Calculated properties

When BaSrAl$_2$Ge$_2$ in P$\bar{3}$m1 is calculated with r²SCAN, the superconducting gap is 1.4 meV, the gap spread is 40 %, the London penetration depth is 85 nm, the coherence length is 34 nm, the Sommerfeld coefficient with phonon enhancement is 14 mJ/(K² mol of formula units) and the states of both spins at Fermi level is 0.42 per eV per atom.
We ran r²SCAN on CaIn$_5$O$_8$ in F$\bar{4}$3m and found that its superconducting gap is 2.2 meV, its gap spread is 23 %, its London penetration depth is 100 nm, its coherence length is 31 nm, its Sommerfeld coefficient with phonon enhancement is 6.2 mJ/(K² mol of formula units) and its states of both spins at Fermi level is 0.09 per eV per atom.